DFT results

According to r²SCAN, SnZnTi₄ (space group C2/m) has a mean net atomic charge of Ti from Bader analysis of 0.58 e, a mean net atomic charge of Zn from Bader analysis of -1.01 e and a mean net atomic charge of Sn from Bader analysis of -1.33 e.
At the r²SCAN level, Fe₇Hf₄Ge₆ (space group Im3̄m) shows a mean net atomic charge of Hf from Bader analysis of 1.57 e, a mean net atomic charge of Fe from Bader analysis of -0.18 e and a mean net atomic charge of Ge from Bader analysis of -0.83 e.
According to r²SCAN+rVV10, α-S (space group Fddd) has a mean net atomic charge of S from Bader analysis of 0.00 e.
At the r²SCAN+rVV10 level, C₄H₄O₃N₂ (space group P1̄) shows a mean net atomic charge of C from Bader analysis of 1.13 e, a mean net atomic charge of H from Bader analysis of 0.47 e, a mean net atomic charge of O from Bader analysis of -1.24 e and a mean net atomic charge of N from Bader analysis of -1.35 e.
According to r²SCAN, Ba3SrSn12 (space group Pmm2) has a mean net atomic charge of Ba from Bader analysis of 1.24 e, a mean net atomic charge of Sr from Bader analysis of 1.40 e and a mean net atomic charge of Sn from Bader analysis of -0.43 e.
According to r²SCAN, FeMnCaSi₂ (space group I4̄m2) has a mean net atomic charge of Ca from Bader analysis of 1.37 e, a mean net atomic charge of Mn from Bader analysis of 0.32 e, a mean net atomic charge of Fe from Bader analysis of -0.01 e and a mean net atomic charge of Si from Bader analysis of -0.84 e.
According to r²SCAN, La2Mg16Rh (space group R3m) has a mean net atomic charge of La from Bader analysis of 1.18 e and a mean net atomic charge of Rh from Bader analysis of -3.52 e.
According to r²SCAN, Bi₂Ba₂O₅ (space group P2₁/c) has a mean net atomic charge of Ba from Bader analysis of 1.58 e, a mean net atomic charge of Bi from Bader analysis of 1.70 e and a mean net atomic charge of O from Bader analysis of -1.31 e.
According to r²SCAN, MgSiF₆ (space group P3̄1c) has a mean net atomic charge of Mg from Bader analysis of 1.82 e, a mean net atomic charge of Si from Bader analysis of 3.43 e and a mean net atomic charge of F from Bader analysis of -0.87 e.
According to r²SCAN, In₃PtNb₁₂ (space group Pmmm) has a mean net atomic charge of Nb from Bader analysis of 0.37 e, a mean net atomic charge of Pt from Bader analysis of -2.02 e and a mean net atomic charge of In from Bader analysis of -0.81 e.
According to r²SCAN, NaBiSn2S4 (space group Fmm2) has a mean net atomic charge of Na from Bader analysis of 0.87 e, a mean net atomic charge of Bi from Bader analysis of 1.32 e, a mean net atomic charge of Sn from Bader analysis of 1.05 e and a mean net atomic charge of S from Bader analysis of -1.07 e.
At the r²SCAN level, SnMn₂S₄ (space group Cmmm) shows a mean net atomic charge of Mn from Bader analysis of 1.29 e, a mean net atomic charge of Sn from Bader analysis of 1.71 e and a mean net atomic charge of S from Bader analysis of -1.07 e.
At the r²SCAN level, SnAu₃Sr₃ (space group C2/m) shows a mean net atomic charge of Sr from Bader analysis of 1.37 e, a mean net atomic charge of Au from Bader analysis of -1.30 e and a mean net atomic charge of Sn from Bader analysis of -0.21 e.
At the r²SCAN+U level, PuMnKBr₆ (space group P3̄1c) shows a mean net atomic charge of K from Bader analysis of 0.87 e, a mean net atomic charge of Mn from Bader analysis of 1.37 e, a mean net atomic charge of Pu from Bader analysis of 1.96 e and a mean net atomic charge of Br from Bader analysis of -0.70 e.
According to r²SCAN+rVV10, CsTlZnI4 (space group P21/m) has a mean net atomic charge of Cs from Bader analysis of 0.84 e, a mean net atomic charge of Tl from Bader analysis of 0.64 e, a mean net atomic charge of Zn from Bader analysis of 0.79 e and a mean net atomic charge of I from Bader analysis of -0.57 e.
At the r²SCAN level, PdAc₃O₆ (space group P1̄) shows a mean net atomic charge of Pd from Bader analysis of 1.02 e, a mean net atomic charge of Ac from Bader analysis of 2.25 e and a mean net atomic charge of O from Bader analysis of -1.29 e.
At the r²SCAN+rVV10 level, LaCuCl4 (space group I41/amd) shows a mean net atomic charge of La from Bader analysis of 2.13 e, a mean net atomic charge of Cu from Bader analysis of 0.69 e and a mean net atomic charge of Cl from Bader analysis of -0.70 e.
At the r²SCAN level, AuMg₅ (space group Cmcm) shows a mean net atomic charge of Mg from Bader analysis of 0.71 e and a mean net atomic charge of Au from Bader analysis of -3.53 e.
According to r²SCAN+U, Mg2MnIrO6 (space group R3) has a mean net atomic charge of Mg from Bader analysis of 1.76 e, a mean net atomic charge of Mn from Bader analysis of 1.90 e, a mean net atomic charge of Ir from Bader analysis of 1.91 e and a mean net atomic charge of O from Bader analysis of -1.22 e.
According to r²SCAN+U, MoInCa₂O₆ (space group C2/m) has a mean net atomic charge of Ca from Bader analysis of 1.61 e, a mean net atomic charge of In from Bader analysis of 1.99 e, a mean net atomic charge of Mo from Bader analysis of 2.67 e and a mean net atomic charge of O from Bader analysis of -1.31 e.
At the r²SCAN level, Ti4Zn5Ga (space group C2/m) shows a mean net atomic charge of Ti from Bader analysis of 1.03 e, a mean net atomic charge of Zn from Bader analysis of -0.65 e and a mean net atomic charge of Ga from Bader analysis of -0.89 e.
According to r²SCAN+rVV10, CoTeS (space group P3m1) has a mean net atomic charge of Co from Bader analysis of 0.46 e, a mean net atomic charge of Te from Bader analysis of 0.10 e and a mean net atomic charge of S from Bader analysis of -0.55 e.
According to r²SCAN+rVV10, HfTl₂Br₄Cl₂ (space group C2/m) has a mean net atomic charge of Tl from Bader analysis of 0.76 e, a mean net atomic charge of Hf from Bader analysis of 2.38 e, a mean net atomic charge of Br from Bader analysis of -0.63 e and a mean net atomic charge of Cl from Bader analysis of -0.69 e.
According to r²SCAN, La2MgGa7 (space group P-4m2) has a mean net atomic charge of La from Bader analysis of 1.42 e, a mean net atomic charge of Mg from Bader analysis of 1.49 e and a mean net atomic charge of Ga from Bader analysis of -0.62 e.